First-principles data

Pd1 Sn1 Zr1 in P6_3mc by LAK => unit-cell volume (Z = 2) 127.3 Å³
InCoO2 in P41212 by PBE+U => unit cell volume (16 atoms) 246.9 Å³, volume per atom 15.43 Å³
Au1 Br5 K2 in I4mm by HSE06 => unit cell volume 553.4 Å³, number of formula units Z 2, volume per atom 34.59 Å³
C8H18N2NiO6 in P2_1 by r²SCAN+rVV10 => cell volume (Z = 2) 542.5 Å³
Ta5Pd in Cmmm by r2SCAN => unit cell volume (Z = 2) 208.7 Å³
Ca4 Ga1 Sb1 in R-3m by PET-MAD-S 1.6 (machine-learned potential) => volume of the unit cell (hexagonal axes, Z = 3) 607.3 Å³, volume per atom 33.74 Å³
Ge1 Mo1 in P2_13 by PET-OMAD-S (machine-learned potential) => unit cell volume (8 atoms) 120.8 Å³
Au2 Ba1 S2 Se2 Sn1 in C2 by HSE06 => unit cell volume 462.8 Å³, number of atoms in the cell 16
PdAs2 in Pa-3 by PBEsol => cell volume 214.7 Å³, number of atoms in the cell 12
Cr1 Cu2 Mn3 O24 P6 in P1 by r²SCAN+U => conventional cell volume (Z = 1) 418.0 Å³
PdSi2 in Pnnm by TM => unit cell volume 92.58 Å³, number of formula units Z 2
Nb3MoRu2 in P4/mmm by HSE06 => unit-cell volume (Z = 1) 95.34 Å³
Ga4SeS3 in P1 by r²SCAN+D3(BJ) => unit-cell volume 178.4 Å³, number of formula units Z 1, volume per atom 22.30 Å³
Ga3 Ti2 in Fdd2 by r2SCAN => unit cell volume (40 atoms) 622.0 Å³, volume per atom 15.55 Å³
Sr3SiO in Imma by HSE06 => conventional cell volume 512.1 Å³, number of atoms in the cell 20
Fe2GaB2 in P2/m by SevenNet-l3i5 (machine-learned potential) => unit cell volume 48.62 Å³, number of atoms in the cell 5, volume per atom 9.725 Å³
Al9 Mn3 Sr1 in C2/m by r2SCAN => volume of the conventional unit cell (26 atoms) 431.9 Å³
Al1 Ni1 Y1 in Pnma by PBEsol => cell volume (12 atoms) 211.3 Å³
In4P2AsSb in P-42m by PBEsol => conventional cell volume 226.3 Å³, number of atoms in the cell 8
Ga1 In3 P4 in P-43m by PBEsol => cell volume 191.8 Å³, number of atoms in the cell 8, volume per atom 23.98 Å³
γ-Si3N4 in Fd-3m by r2SCAN => conventional cell volume (56 atoms) 462.0 Å³
dicobalt boride in Pnma by r2SCAN => conventional cell volume (12 atoms) 104.2 Å³
Al1 Ca1 Mg1 in Imma by PBEsol => unit cell volume 286.0 Å³, number of atoms in the cell 12
Ca1 O6 Sr1 Ti2 in I4mm by MACE-MPA-0 (machine-learned potential) => conventional cell volume 245.0 Å³, number of formula units Z 2
Hf3 N2 S3 in P-62m by PET-OMAD-S (machine-learned potential) => cell volume V (Z = 1) 122.7 Å³
Mg5 Se3 Te3 Zn1 in P3m1 by PET-MAD-S 1.6 (machine-learned potential) => unit cell volume (Z = 1) 349.4 Å³, volume per atom 29.12 Å³
PbMg(TeO3)2 in P-3m1 by r2SCAN => unit-cell volume (Z = 1) 187.3 Å³
Ba2 S4 Sn1 in Pna2_1 by r²SCAN+rVV10 => unit-cell volume (56 atoms) 1663 Å³
spinel cobalt(II,III) oxide by HSE06 => unit cell volume 522.5 Å³, number of atoms in the cell 56, volume per atom 9.330 Å³
Co1 Cs2 O3 in Cc by r²SCAN+U => cell volume V (Z = 4) 587.0 Å³
Al2 Fe1 Mn3 in P4/mmm by r²SCAN+rVV10 => unit cell volume (6 atoms) 79.89 Å³
Cd2MgS3 in P63mc by r²SCAN+D4 => unit cell volume 290.7 Å³, number of atoms in the cell 12